Calculations on ordered Sn0.25Ge0.75 (P-4m2, #115) with PBEsol yield an atomic volume of 26 Å^3/atom.
With HSE06, we obtain for HfGe2O6 (P42/mnm, #136) an atomic volume of 10 Å^3/atom.
With r2SCAN+rVV10, we obtain for a (0 1 1) slab of NaBaPS4 (P21/m, #11) an E_surf of 0.2 J/m².
Calculations on V(Cd)⁰ (site 1 of 4) in Cd4Zn3SeTe6 (R3m, #160) (42-atom cell, from the pure elements) with LDA (remark: doubtful: it includes the strain energy of another functional's geometry) yield an E_form of 2.4 eV.
Calculations on V(Cd)⁰ (site 2 of 5) in Cd5ZnS3Se3 (Cm, #8) (24-atom cell) with PBEsol (remark: doubtful) yield a net spin magnetic moment per cell of 0.333 μ_B and a largest on-site spin moment of 0.080 μ_B.
Calculations on ZnGa2S2Te2 (C2) with PET-OMAD-S+D3(BJ) (machine-learned potential) yield a lowest optical-branch frequency at the BZ center (negative for an imaginary mode) of 62.48 cm^-1.
Calculations on Ca3GeS4 (Pmm2, #25) with LDA yield a theoretical min. direct gap of 1.294 eV.
With r2SCAN, we obtain for CaCr2O4 (calcium chromite) (Pnma, #62) a theoretical direct gap Eg^dir of 2.76 eV.
With r2SCAN, we obtain for Nb2MoRh9 (P4/mmm, #123) (remark: metallic, and in good metals electrons carry most of the heat) a B/G of 1.74, a speed of longitudinal sound waves of 6.51 km/s, a vt of 3.71 km/s, an average sound velocity of 4.12 km/s, a θ_Debye of 505 K and a minimum lattice thermal conductivity of 1.3 W/m·K.
Calculations on V12FeSn3 (Pmmm, #47) with r2SCAN yield a V 3d partial density of states at the Fermi level per eV per V atom of 1.15, a Fe 3d partial density of states at the Fermi level per eV per Fe atom of 0.79, a Sn 5s partial density of states at the Fermi level per eV per Sn atom of 0.014 and a Sn 5p partial density of states at the Fermi level per eV per Sn atom of 0.14.
Calculations on CoAg6 (R-3m) with OFR2 (remark: doubtful: it includes the strain energy of another functional's geometry) yield a formation enthalpy of 0.3 eV atom⁻¹.
Calculations on Ge(Al) in Hf3Rh2CuGaAl2 (Cm, #8) (1 in 6) with r2SCAN+SOC (remark: doubtful: the average over energy may be far from the value at the Fermi level itself, and can even change the other way) yield a density of states within about 0.4 eV of the Fermi energy of 0.322 states/eV per atom.